DFT results

Q: What does rVV10 give for ZnTlF6 in P-1, #2 (remark: doubtful: it relaxed to a cell whose proportions differ from the given one's by over 8%)?
A: The cell volume V is 109.9 Å³ and the number of atoms in the cell is 8.

Q: What does r2SCAN give for CrAu3 in Pmmn?
A: The cell volume (Z = 2) is 136.2 Å³ and the volume per atom is 17.02 Å³.

Q: What does PBE give for SrCaHfBiO6 in F-43m, #216?
A: The cell volume V (40 atoms) is 610.7 Å³.

Task: estimate the r2SCAN result for Ti9SnSi2C6 in P-3m1.
Answer: unit cell volume (18 atoms) 224.3 Å³ and volume per atom 12.46 Å³